- intermetallic TaCu₂ [Immm]: HSE (remark: doubtful) N(E) within ~0.2 eV of EF 0.245 states/eV per atom
- Er5NiPb3 [P63/mcm]: r²SCAN Drude plasma frequency 2.38 eV, root-mean-square Fermi velocity 2.66 ×10⁵ m/s, ρ0λ product 25.8 ×10⁻¹⁶ Ω m², minimum unscreened plasma frequency 1.87 eV, ħω_p (max) 3.16 eV, ρ × λ (best axis) 16.9 ×10⁻¹⁶ Ω m²
- amorphous Ni₅₀Al₂₉B₁₂Si₉: r²SCAN (remark: a learned potential made the glass; some cells are partly ordered; this method failed its lab check) total thermal conductivity κ_tot at 100 K 1.91 W/(m·K), total thermal conductivity κ_tot at 150 K 2.75 W/(m·K), total thermal conductivity κ_tot at 200 K 3.52 W/(m·K), total thermal conductivity κ_tot at 250 K 4.26 W/(m·K), total thermal conductivity κ_tot at 400 K 6.43 W/(m·K), total thermal conductivity κ_tot at 500 K 7.87 W/(m·K)
- Pb₃STe₂ [Immm], ε_biax = +1.5% in the (010) plane: HSE calculated lowest direct band-gap energy E_dir 0.969 eV, hole effective mass (harmonic mean over directions) 0.142 mₑ, E(ε) − E(0) 5.294 meV/atom, mean in-plane normal stress in the tension-positive convention 1.738 GPa
- CaSn2Cu3O6 [P4mm]: r2SCAN+D3(BJ) volume 14.6 Å^3/atom
- Sc₃CoSi₃ (scandium cobalt silicide) [C2/m]: r²SCAN Drude plasma frequency 1.83 eV, root-mean-square Fermi velocity 2.24 ×10⁵ m/s, ρ0λ product 34.9 ×10⁻¹⁶ Ω m², minimum unscreened plasma frequency 1.18 eV, ħω_p (max) 2.38 eV, ρ × λ (best axis) 22.2 ×10⁻¹⁶ Ω m²
- Y3CuGeS7 [P63]: r²SCAN phonon free energy at 50 K 39 meV/atom, phonon free energy at 100 K 36 meV/atom, phonon free energy at 200 K 20 meV/atom, phonon free energy at 298 K -6 meV/atom, phonon free energy at 600 K -126 meV/atom, phonon free energy at 1000 K -344 meV/atom
- Cr4RuRh [F-43m]: r²SCAN reflectance at a wavelength of 450 nm 67 %, reflectance at a wavelength of 550 nm 68 %, reflectance at a wavelength of 633 nm 65 %, reflectance at a wavelength of 650 nm 65 %
- NiAl₂Si (nickel aluminum silicide) [P3̄m1]: r²SCAN ε′(633 nm) -3.8, absorptive part ε2 of the complex permittivity for 633 nm light 17
- intermetallic YScCu₂Sn₂ [P3m1]: r²SCAN number of electrons in occupied 5s states per Sn atom 1.4, mean energy of the filled tin 5s states measured from the Fermi level -8.12 eV, number of electrons in occupied 5p states per Sn atom 3.4, mean energy of the filled tin 5p states measured from the Fermi level -2.85 eV
- Rb2NaBeF6 [Fm-3m]: HSE lowest optical-branch frequency at the BZ center (negative for an imaginary mode) 97.82 cm^-1
- intermetallic Y₂AuZn [P4/mmm]: r²SCAN ε′(633 nm) -3.2, absorptive part ε2 of the complex permittivity for 633 nm light 12